Calculated properties

compound  symmetry  functional  result
Ag2LaCu  F-43m  r2SCAN  unit cell volume (16 atoms) 340.3 Å³
HfTa2Al4  I4/mmm  rev-vdW-DF2  unit cell volume (14 atoms) 243.3 Å³
Rb2CaCd2S4  C2/m  r²SCAN+rVV10  unit cell volume (18 atoms) 483.5 Å³; volume per atom 26.86 Å³
Sc2CO  Fd-3m  HSE06  unit cell volume 763.5 Å³; number of atoms in the cell 64
WHfMo2S8  P-6m2  vdW-DF-cx  unit cell volume (Z = 1) 222.5 Å³; volume per atom 18.54 Å³
Be2GeO4  R-3  r2SCAN  unit cell volume (hexagonal axes, 126 atoms) 1188 Å³; volume per atom 9.430 Å³
SrRuHgH6  R3m  OFR2  unit cell volume (hexagonal axes) 299.8 Å³; number of atoms in the cell 27
LiBi(CO3)2  R-3  r2SCAN  unit cell volume (hexagonal axes) 329.1 Å³; number of formula units Z 3; volume per atom 10.97 Å³
wurtzite BeO  P63mc  PET-MAD-S 1.6+D3(BJ) (machine-learned potential)  unit cell volume (Z = 2) 27.07 Å³
In4Al2N5P  P3m1  r²SCAN+SOC  unit cell volume 184.2 Å³; number of atoms in the cell 12; volume per atom 15.35 Å³
Cs6Cu3Cl10  C2  r²SCAN+rVV10  unit cell volume (38 atoms) 1099 Å³
PdSb  Fm-3m  PBE  unit cell volume (Z = 4) 170.9 Å³